| crystal | symmetry | method | μn computed using full matrix elements [cm²/Vs] |
|---|---|---|---|
| 4H-ZnS | P63mc | full matrix elements in PBEsol, on HSE06's bands | 470 |